With HSE06+D3(BJ), we obtain for HfNI (P4/nmm) (in the unit cell of ThNI) a lowest Γ-point phonon frequency excluding acoustic modes (imaginary reported as negative) of -65.72 cm^-1.

With DFT-r2SCAN, we obtain for BaPdAuGa2 (P4/nmm) an electric field gradient Vzz at Ba of -0.52 ×10²¹ V/m², a Ba-site field-gradient asymmetry parameter of 0.00, a Ba NQCC (absolute value) of 2.99 MHz, a highest NQR transition frequency for Ba of 1.50 MHz, an electric field gradient Vzz at Pd of -3.32 ×10²¹ V/m² and a Pd-site field-gradient asymmetry parameter of 0.00.

Calculations on MgGeSe2 (P-3m1) with HSE06 with spin–orbit coupling yield an equilibrium electron-hole pair density of the undoped crystal at 900 K of 1.6e+16 per cm³.

Calculations on MgBe2N2 (P-3m1) with r2SCAN+rVV10 yield a bulk modulus B of 200 GPa.

With r2SCAN+rVV10 with HSE06 band edges, we obtain for Sb_Ag in Ag3SbSe4 (Pmn21) (2a position (0, 0.16, 0), optimal growth conditions for forming this defect) (remark: further charges may be stable; From another starting structure this defect rearranged the whole cell, so a lower form exists, its energies are upper limits, and its levels may be wrong) a defect formation energy E^f for a mid-gap Fermi level of 1.40 eV.

Calculations on Sc6Ir2O (P21/c) with DFT-r2SCAN yield a crystallographic density Dx of 6.65 g/cc, a decomposition energy (negative if stable) of 35 meV atom⁻¹, a cohesive energy of the solid of 5.88 eV per atom and a total DOS at the Fermi energy of 0.72 per eV per atom.

Calculations on the C_Al–C_O center in α-Al2O3 with DFT-HSE06 (remark: C_Al–C_O(+5) may not be converged; the host may rearrange around C_Al–C_O(+5); a level of C_Al–C_O may be missing) yield a total spin moment for q = +5 of 0 Bohr magnetons.

With r2SCAN+rVV10, we obtain for RbSb (P212121) a Pugh ratio (K/G) of 2.46, a longitudinal sound velocity of 2.36 km s⁻¹, a sound velocity vT (shear mode) of 1.21 km s⁻¹, an average speed of sound of 1.36 km s⁻¹, a T_Debye of 116 K and a κ_min of 0.22 W/m-K.

Calculations on LuAlSi2O7 (C2) with DFT-HSE06 yield a calculated Eg (direct) of 6.757 eV.

Calculations on W4Rh (I4/m) with DFT-HSE06 yield an atomic volume of 15.5 Å^3/atom.

With HSE06 with spin–orbit coupling, we obtain for the junction between InAlAs (In fraction 0.5) and GaAsSb (Sb fraction 0.5625) (substrate: InP(001)) a conduction-band edge of GaAs0.4375Sb0.5625 above that of In0.5Al0.5As of 0.008 eV, a valence-band edge of In0.5Al0.5As above that of GaAs0.4375Sb0.5625 of -0.744 eV, a calculated band gap of In0.5Al0.5As of 1.429 eV and a calculated band gap of GaAs0.4375Sb0.5625 of 0.693 eV.

With DFT-r2SCAN, we obtain for Sc7Bi (Fm-3m) an Im ε_inter at ħω = 0.5 eV of 61, an Im ε_inter at ħω = 0.75 eV of 46, an Im ε_inter at ħω = 1 eV of 33, an Im ε_inter at ħω = 1.25 eV of 28, an Im ε_inter at ħω = 1.5 eV of 26 and an Im ε_inter at ħω = 2 eV of 15.

Calculations on Zn2SnSiN4 (I-4) with DFT-r2SCAN yield a Bader volume averaged over Zn sites of 10.7 Å³, a Bader volume averaged over Sn sites of 13.1 Å³, a Bader volume averaged over Si sites of 3.3 Å³ and a Bader volume averaged over N sites of 14.1 Å³.

With OFR2, we obtain for SrOs2O6 (P-31m) an atomic volume of 13.9 Å^3/atom.

With DFT-r2SCAN, we obtain for Hf3Zr3AlBi2 (P-62m) a 5d orbital population per Hf atom (occupied states) of 3.1, a centroid of the occupied Hf 5d PDOS (EF = 0) of -1.67 eV, a 4d orbital population per Zr atom (occupied states) of 3.1, a centroid of the occupied Zr 4d PDOS (EF = 0) of -1.62 eV, a 3p orbital population per Al atom (occupied states) of 2.4 and a centroid of the occupied Al 3p PDOS (EF = 0) of -2.30 eV.

Calculations on Ca3Ni4P4 (Immm) with DFT-r2SCAN yield a worst-axis resistivity scaling figure of merit ρ0 × λ of 20.6 ×10⁻¹⁶ Ω m².